Computed values

CuCAsS in R3m | PET-OMat-S (machine-learned potential) | conventional cell volume (hexagonal axes, 12 atoms) 249.5 Å³
AgAl3As2S2 in P-4m2 | r2SCAN meta-GGA | conventional cell volume 176.9 Å³ | number of atoms in the cell 8 | volume per atom 22.11 Å³
Sc8ZrN6 in C2/m | r2SCAN meta-GGA | conventional cell volume (Z = 2) 421.5 Å³ | volume per atom 14.05 Å³
germanium | GFN1-xTB (tight binding) | conventional cell volume (8 atoms) 195.1 Å³ | volume per atom 24.39 Å³
Pb3ZnSe2Te2 in R-3m | GFN1-xTB (tight binding) | conventional cell volume (hexagonal axes) 646.7 Å³ | number of atoms in the cell 24
K3LiNb4O12 in P4mm | r2SCAN meta-GGA | conventional cell volume (20 atoms) 258.6 Å³
Rb₂GeBr₂I₂ in I4/mmm, no. 139 | HSE06 hybrid DFT | conventional cell volume (Z = 2) 566.8 Å³ | volume per atom 40.48 Å³
chalcopyrite zinc germanium arsenide in I4̄2d, no. 122 | PET-OMAD-S (machine-learned potential) | conventional cell volume 358.9 Å³ | number of formula units Z 4 | volume per atom 22.43 Å³
NiZr₆Te₂ in P6̄2m, no. 189 | PET-OMat-S (machine-learned potential) | conventional cell volume 192.5 Å³ | number of atoms in the cell 9
MgIn2 in Cmmm | AM05 | conventional cell volume (6 atoms) 143.8 Å³
Rh₅ZrY₄ in P4/mmm, no. 123 | r2SCAN meta-GGA | conventional cell volume 195.2 Å³ | number of formula units Z 1
Sc3Hf2ZrIr6 in Cmmm | MACE-MPA-0 (machine-learned potential) (remark: doubtful: it relaxed to a cell whose proportions differ from the given one's by over 8%) | conventional cell volume 417.6 Å³ | number of formula units Z 2 | volume per atom 17.40 Å³
WTi₃ in Immm, no. 71 | HSE06 hybrid DFT | conventional cell volume (Z = 2) 133.8 Å³ | volume per atom 16.72 Å³
TaNbC2 in I41/amd | BEEF-vdW | conventional cell volume 180.0 Å³ | number of atoms in the cell 16
Ru₄V₃Hf in P4/mmm, no. 123 | GGA-PBEsol | conventional cell volume 112.3 Å³ | number of formula units Z 1
Nb2SSe3 in P3m1 | PBE+D3(BJ) | conventional cell volume (6 atoms) 119.5 Å³